Simulation summary

Compound, Space group, Case, Theory, Directionally averaged tensile surface stress [N/m]
Cu₂MnTi₃S₈(0001), "R-3m, rhombohedral", a half-occupied layer of Mn termination above Cu, r2SCAN, -0.6